First-principles data

DD-r²SCANH predicts that LiSnCl3 (P1) has a computed band gap Eg of 5.06 eV.

DFT (r2SCAN) predicts that orthorhombic AlIr₂Sr₂ (#71) has a lightness (L*) of 73, an a* coordinate in CIELAB color space of 2, a b* (CIELAB color) of 6 and a C* of 6.

DFT (r2SCAN) predicts that tetragonal La₂Ni₃RuSn₄ (#115) has a Bader volume averaged over La sites of 22.3 Å^3, a Bader volume averaged over Ni sites of 16.8 Å^3, a Bader volume averaged over Ru sites of 21.6 Å^3 and a Bader volume averaged over Sn sites of 22.4 Å^3.

r²SCAN+rVV10 gives hexagonal CuNiSr₂ (#194) a bulk modulus B0 of 28 GPa.

r²SCAN+rVV10 predicts that a cubic FeNi₃ (111)/rhombohedral GeSb₂Te₄ (0001) junction has a minimum atom–atom distance between film and substrate of 2.57 Å.

DFT-PBEsol predicts that InB4NAs4 (R3m) (+2.4% biaxial strain in the (10-10) plane) has a computed band gap Eg of 0.00 eV.

DFT (r2SCAN) gives orthorhombic Al₄NiY (#63) (remark: metallic, and in good metals electrons carry most of the heat) a Wiedemann–Franz electronic thermal conductivity at room temperature of 41 W/mK, a K/G of 1.50, a vl of 6.75 km s⁻¹, a transverse sound velocity of 4.01 km s⁻¹, a Debye sound velocity vD of 4.44 km s⁻¹, a Debye temp. of 514 K and a minimum lattice thermal conductivity of 1.2 W/mK.

DFT (r2SCAN) predicts that FeIr4Ga3 (P4/mmm) has a computed band gap in the presence of spin-orbit coupling of 0.00 eV.

DFT (r2SCAN) gives the Au_Zn defect in orthorhombic Ge₂Hf₂PdZn (#26) (on 1 of 4 sublattice sites) a cell length a of 3.957 Å, a lattice parameter b of 7.746 Å, a length of lattice vector c of 6.605 Å, an average distance from the dopant site to its 4 nearest neighbors of 2.607 Å and a relative change in volume per atom of 0.771 %.

r²SCAN+rVV10, against HSE06's band edges gives the Brᵢ defect in rhombohedral ordered Mg₀.₅Hg₀.₅Se₀.₅S₀.₅ (#160) a donor depth below Ec of 0.26 eV, an acceptor ionization energy of 0.98 eV and a deepest defect energy level (above the VBM or below the CBM, whichever is closer) of 0.26 eV.

DFT (r2SCAN) gives a Heusler Co₂SiV(211) slab a workfunction of 4.30 eV.

DFT (r2SCAN) gives orthorhombic AgIn₅La₆ (#65) a Fermi-level DOS projected onto La 5d orbitals (per eV per La atom) of 1.08, a Fermi-level DOS projected onto La 4f orbitals (per eV per La atom) of 0.080, a Fermi-level DOS projected onto Ag 4d orbitals (per eV per Ag atom) of 0.12, a Fermi-level DOS projected onto In 5s orbitals (per eV per In atom) of 0.032 and a Fermi-level DOS projected onto In 5p orbitals (per eV per In atom) of 0.42.

r²SCAN+rVV10 with HSE06 band edges gives MoSi₂N₄ monolayer supported on VS₂ (remark: this method failed a lab check: a barrier's change between two contacts, against spectra) a Schottky barrier to the conduction band of 1.92 eV and a Schottky barrier to the valence band of 0.462 eV.

r²SCAN+rVV10 predicts that monoclinic BiNb₂S₄ (#12) has a shear modulus of elasticity of 27 GPa and a Young's modulus of 71 GPa.

r²SCAN shifted to the HSE06 gap predicts that tetragonal Cl₃KMg (#127) has a zero-frequency electronic refractive index of 1.67, a high-frequency dielectric constant of 2.78, a 589 nm refractive index of 1.69, an optical anisotropy Δn in the long-wavelength limit of 0.003, an optical anisotropy Δn (589 nm) of 0.003 and a νd of 50.

DFT (r2SCAN) predicts that monoclinic Lu₂O₁₁Te₄ (#15) has a shear modulus of elasticity of 43.7 GPa, a Young's modulus of 107 GPa, a Poisson ratio of 0.23, a mass density of 7.16 g/cm^3, a bulk modulus −V(∂P/∂V) of 59.2 GPa and a universal anisotropy factor AU of 1.3.

hybrid DFT (HSE06) predicts that NaPu2Cl8 (C2/m) has a computed band gap Eg of 0.33 eV.

GW (G0W0 from HSE06) predicts that tetragonal Ni₂O₄Zn (#88) has an energy separation between the spin-up and spin-down valence band maxima of 0.95 eV, a Z(VBM) of 0.73 and a quasiparticle weight at the conduction band minimum of 0.71.

hybrid DFT (HSE06) gives orthorhombic AuKS (#62) an enthalpy of formation of -0.84 eV per atom.

DFT (r2SCAN) gives hexagonal BaCCuF₂O₃ (#176) a C11 of 138 GPa, a C12 of 69.4 GPa, a C13 of 38.8 GPa, a C33 of 102 GPa and a C44 of 34.4 GPa.

r²SCAN+rVV10 predicts that POCl3 (Pnma) has a principal component of the electric field gradient at the phosphorus site of -6.61 ×10²¹ V/m², a (Vxx − Vyy)/Vzz at the P site of 0.01, a principal component of the electric field gradient at the oxygen site of 7.50 ×10²¹ V/m², a (Vxx − Vyy)/Vzz at the O site of 0.03, a magnitude of the O quadrupole coupling constant of 4.64 MHz and a highest-frequency O NQR line of 1.39 MHz.

DFT (r2SCAN) predicts that rhombohedral BiCaO₃ (#146) (temperature: 300 K) has a median free path of the heat carriers of 51 nm, a median group velocity of heat-carrying phonons of 2.4 km s⁻¹ and a median relaxation time of heat-carrying phonons of 17 ps.

r²SCAN+U gives rhombohedral Cl₃F₃Mn₂Na₂ (#155) an average Na Bader charge of 0.91 e, an average Mn Bader charge of 1.54 e, an average Cl Bader charge of -0.78 e and an average F Bader charge of -0.86 e.

r²SCAN+rVV10 predicts that a cubic ScAs (100)/rhombohedral KPrS₂ (101̄4) junction has a minimum atom–atom distance between film and substrate of 2.80 Å and an interface dipole potential of 0.81 eV.